1. MnAsO4·H2O (C2/c): r2SCAN+U isochoric specific heat capacity (298 K) 0.645 J g⁻¹ K⁻¹
2. Ru2Pt (I4/mmm): PBEsol E_form 0.0 eV per atom
3. Ag2GeTe3 (Cmc2_1), p-type transport: r2SCAN+SOC (remark: The undoped crystal's own electrons and holes change the coefficient by 10 μV/K or more up to 10¹⁸ per cm³ at 300 K, up to 10¹⁹ at 600 K and up to 10²⁰ at 900 K, and the second set's often at heavier doping and lower temperature too. Those values, of which some even have their sign reversed, hang on the gap, and on giving electrons and holes the same relaxation time. r2SCAN usually makes a gap too narrow. HSE06 gives these bands a gap of 0.44 eV) Seebeck coefficient (1e+18 cm⁻³ doping, 600 K) -36 μV K⁻¹, Seebeck coefficient (1e+19 cm⁻³ doping, 600 K) 155 μV K⁻¹, Seebeck coefficient (1e+20 cm⁻³ doping, 600 K) 176 μV K⁻¹, Seebeck coefficient (1e+21 cm⁻³ doping, 600 K) 71 μV K⁻¹
4. BaMnGa3 (P4/mmm), Ge_Ga, 1 out of 18: GAM (remark: doubtful: it includes the strain energy of another functional's geometry) substitution energy -0.2 eV